Simulation summary

Task: estimate the r²SCAN with HSE06 band edges result for Ho(Sr) in SrCuInS₃ [P2₁/m] (remark: further charges may be stable).
Answer: unpaired electron count excluding 4f shells at charge +1 0.00 and unpaired electron count excluding 4f shells at charge 0 1

Task: estimate the r²SCAN with HSE06 band edges result for Sm(U) in K₂UO₄ (potassium monouranate) [I4/mmm].
Answer: unpaired electron count excluding 4f shells at charge 0 1, unpaired electron count excluding 4f shells at charge -1 0.00, unpaired electron count excluding 4f shells at charge -2 1 and unpaired electron count excluding 4f shells at charge -3 0.00